- AlIn₂Ga₂As₅ in Cm, No. 8: PET-OMAD-S (machine-learned potential) bulk modulus 59 GPa
- a-Si₀.₇₈B₀.₂₂O₀.₄₂N₀.₉₈: r²SCAN+rVV10 (remark: a learned potential made the glass; this method failed its lab check; its conductivities tend to be low) Allen-Feldman thermal conductivity (600 K) 1.56 W/(m K)